Computed values

Crystal; Space group; Case; Functional; Result
Sc₄RuCu₂; R3̄m; 99Ru Mössbauer spectroscopy; r2SCAN; "isomer shift against Ru metal (Ru) 0.08 mm/s; quadrupole coupling (Ru) 0.13 mm/s; field gradient Vzz (Ru) 1.69 ×10²¹ V/m²; field gradient's asymmetry (Ru) 0.00"
MgTaRu₂; Fm3̄m; 99Ru Mössbauer spectroscopy; r2SCAN; "isomer shift against Ru metal (Ru) -0.17 mm/s; quadrupole coupling (Ru) 0.00 mm/s"
TiNbMnRu; P4mm; 99Ru Mössbauer spectroscopy; r2SCAN; "isomer shift against Ru metal (Ru) 0.07 mm/s; quadrupole coupling (Ru) -0.02 mm/s; field gradient Vzz (Ru) -0.31 ×10²¹ V/m²; field gradient's asymmetry (Ru) 0.00"
CrRuO₄; I4₁md; 99Ru Mössbauer spectroscopy; r2SCAN; "isomer shift against Ru metal (Ru) -0.06 mm/s; quadrupole coupling (Ru) 0.24 mm/s; field gradient Vzz (Ru) 3.06 ×10²¹ V/m²; field gradient's asymmetry (Ru) 0.23"
TiCoRuZn; F-43m; 99Ru Mössbauer spectrum; r2SCAN; "isomer shift against Ru metal (Ru) -0.18 mm/s; quadrupole coupling (Ru) -0.05 mm/s; field gradient Vzz (Ru) -0.67 ×10²¹ V/m²; field gradient's asymmetry (Ru) 0.00"
MgMnRu₂; P4/mmm; 99Ru Mössbauer spectroscopy; r2SCAN; "isomer shift against Ru metal (Ru) -0.18 mm/s; quadrupole coupling (Ru) 0.02 mm/s"